Computed values

Li2NiFe3F12 (P2)
functional: DFT-HSE06
total spin moment: 12.00 μB/formula unit

TaBiTeO6 (#33)
functional: DFT-r2SCAN
net magnetic moment: 0.00 μB/formula unit

Ir4RhY5 (#123)
functional: DFT-r2SCAN
net magnetic moment per formula unit: 0.00 μB

K2TeOF4 (#63)
functional: r2SCAN+rVV10
total spin moment: 0.00 μB/formula unit

SnFeLaSrO6 (#7)
functional: r2SCAN+rVV10
remark: not the ground state
magnetic moment: 5.0 μB/formula unit

AlAuTe2 (#122)
functional: r2SCAN+rVV10
total magnetic moment per formula unit: 0.00 μB

Ni20Ga3B6 (Fm-3m)
functional: DFT-PBE
total spin moment: 0.00 μB/formula unit

Au17Zr36BC18 (#187)
functional: DFT-r2SCAN
magnetic moment: 0.00 μB per formula unit

sulfur dioxide (#41)
functional: r2SCAN+D4
net magnetic moment per formula unit: 0.00 μB

Al2Au3Co3 (#69)
functional: DFT-PBEsol
remark: another spin order may be lower
net moment: 2.52 μB per formula unit

indium manganite (#194)
functional: r2SCAN+U
total spin moment per formula unit: 0.00 μB

MnMgLa2O6 (#148)
functional: r2SCAN+U
magnetic moment per formula unit: 0.00 μB